When interstitial fluorine (F_i) diffusion in bixbyite O3Sc2 (q=-1) is calculated with DFT-r2SCAN (remark: this method missed its lab check), the 3D migration barrier is 2.09 eV.

When interstitial gold (Au_i) diffusion in β-N4Si3 (q=+1) is calculated with DFT-HSE06 (remark: this method missed its lab check), the diffusion barrier along [0 0 1] is 0.22 eV.

We ran DFT-HSE06 on K migration by the interstitial mechanism in GaSb (space group F-43m) (zinc-blende, charge +1) and found that its 3D migration barrier is 1.48 eV.

When diffusion of zinc-site cadmium via zinc vacancies in zinc-blende SeZn (space group #216) (q=-2) is calculated with DFT-HSE06, the 3D migration barrier is 1.36 eV and the energy of the highest saddle point for an impurity jump is 0.89 eV.

We ran DFT-r2SCAN on interstitial ruthenium (Ru_i) diffusion in hexagonal BN (space group #194) (q=+2) and found that its energy barrier for migration within the (0 0 1) plane is 2.61 eV.

We ran RPA+ on HSE06's orbitals on interstitial lithium (Li_i) diffusion in wurtzite BeO (q=+1) (remark: this method missed its lab check) and found that its (0 0 1) in-plane migration barrier is 1.49 eV.

We ran RPA+ on HSE06's orbitals on diffusion of oxygen-site nitrogen via oxygen vacancies in bixbyite O3Y2 (q=-1) (remark: At the highest saddle the closed shell isn't the lowest electronic state; The program warned of excitonic_instability and gap_may_close; this method missed its lab check) and found that its 3D migration barrier is 2.52 eV.

We ran DFT-r2SCAN on interstitial titanium (Ti_i) diffusion in rock-salt MgO (q=+2, unpaired electrons: 2) (remark: In r2SCAN a form with the displaced host atom further from the guest, or the host further rearranged, lies up to 0.2 eV below the lowest compact form; this method missed its lab check) and found that its 3D migration barrier is 0.84 eV.

When interstitial hafnium (Hf_i) diffusion in zinc-blende InP (space group #216) (q=+2) is calculated with DFT-r2SCAN, the 3D migration barrier is 1.31 eV.

When interstitial magnesium (Mg_i) diffusion in rutile F2Mg (space group #136) (ion charge: 2, path: the easiest) is calculated with HSE06 on a learned potential's paths, the activation barrier for hopping is 0.44 eV.

We ran RPA+ on HSE06's orbitals on interstitial gold (Au_i) diffusion in rutile O2Ti (q=+1) (remark: this method missed its lab check) and found that its diffusion barrier along [0 0 1] is 0.58 eV.

When diffusion of cobalt-site magnesium via cobalt vacancies in fluorite-type CoSi2 (space group #225) is calculated with DFT-r2SCAN, the 3D migration barrier is 3.27 eV and the energy of the highest saddle point for an impurity jump is 2.96 eV.